{"compound": "Fe2Ni7", "space_group": "P-62m, No. 189", "method": "DFT-r2SCAN", "magnetic moment at the Fe site [μB]": 2.98}
{"compound": "Ti5FeCo6", "space_group": "Immm, No. 71", "method": "DFT-r2SCAN", "magnetic moment at the Fe site [μB]": 3.22}
{"compound": "W3MnB4", "space_group": "Pmm2, No. 25", "method": "DFT-r2SCAN", "magnetic moment at the Mn site [μB]": 2.52}
{"compound": "Fe7Ni2", "space_group": "P-3m1", "method": "DFT-r2SCAN", "magnetic moment at the Ni site [μB]": 1.07}
{"compound": "Cs2NbBr2Cl4", "space_group": "I4/mmm", "method": "r2SCAN+rVV10", "magnetic moment at the Nb site [μB]": 0.63}
{"compound": "Fe10AlB3", "space_group": "Fm-3m, No. 225", "method": "DFT-r2SCAN", "magnetic moment at the Al site [μB]": -0.11, "magnetic moment at the B site [μB]": -0.22}
{"compound": "MoICl3", "space_group": "Cc, No. 9", "method": "r2SCAN+U+rVV10", "magnetic moment at the Mo site [μB]": 1.89, "magnetic moment at the I site [μB]": -0.41}
{"compound": "LiEu2(CN2)Br3", "space_group": "Fd-3m", "method": "DFT-r2SCAN", "magnetic moment at the Eu site [μB]": 6.78}
{"compound": "Cs2NaPuF6", "space_group": "Fm-3m, No. 225", "method": "DFT-r2SCAN", "magnetic moment at the Pu site [μB]": 4.36}
{"compound": "FeCo2Ir", "space_group": "P4/mmm", "method": "DFT-r2SCAN", "magnetic moment at the Fe site [μB]": 3.16, "magnetic moment at the Co site [μB]": 2.12, "magnetic moment at the Ir site [μB]": 0.82}
{"compound": "Ti3VNi12", "space_group": "P4/mmm, No. 123", "method": "DFT-r2SCAN", "magnetic moment at the V site [μB]": 1.13}
{"compound": "Rb3ScCr2Se6", "space_group": "C2/m, No. 12", "method": "r2SCAN+rVV10", "magnetic moment at the Cr site [μB]": 2.98}
{"compound": "CsNpF6", "space_group": "R-3", "method": "r2SCAN+U", "magnetic moment at the Np site [μB]": 1.78}
{"compound": "Ba5Ca4", "space_group": "I4/mmm, No. 139", "method": "DFT-r2SCAN", "magnetic moment at the Ca site [μB]": 0.04}
{"compound": "Cs2RbMnCl6", "space_group": "I4/mmm, No. 139", "method": "r2SCAN+U+rVV10", "magnetic moment at the Mn site [μB]": 3.74}
{"compound": "KNaPaI6", "space_group": "P-31c, No. 163", "method": "r2SCAN+rVV10", "magnetic moment at the Pa site [μB]": 1.04}
{"compound": "CaEu3Nb2O9", "space_group": "P-3m1, No. 164", "method": "DFT-r2SCAN", "magnetic moment at the Nb site [μB]": 0.04}
{"compound": "Rb2MnCl5", "space_group": "I4mm", "method": "r2SCAN+U+rVV10", "magnetic moment at the Mn site [μB]": 3.72}
{"compound": "Sr2NiRh4Sb3", "space_group": "P-4m2", "method": "DFT-r2SCAN", "magnetic moment at the Ni site [μB]": 0.82}
{"compound": "Tl2HgNpCl6", "space_group": "R3, No. 146", "method": "r2SCAN+rVV10", "magnetic moment at the Np site [μB]": 2.86}
{"compound": "TiMoCrMn", "space_group": "F-43m, No. 216", "method": "DFT-r2SCAN", "magnetic moment at the Ti site [μB]": -0.39, "magnetic moment at the Mo site [μB]": -0.46, "magnetic moment at the Cr site [μB]": 0.93, "magnetic moment at the Mn site [μB]": 0.93}
{"compound": "ScFe22B6", "space_group": "Fm-3m, No. 225", "method": "DFT-r2SCAN", "magnetic moment at the Sc site [μB]": -0.38, "magnetic moment at the B site [μB]": -0.22}
{"compound": "Sr2LaSb2", "space_group": "P-3m1, No. 164", "method": "r2SCAN+rVV10", "magnetic moment at the La site [μB]": 0.05, "magnetic moment at the Sr site [μB]": 0.04}
{"compound": "CeBiFe2O6", "space_group": "Pc, No. 7", "method": "r2SCAN+U", "magnetic moment at the Ce site [μB]": 0.94}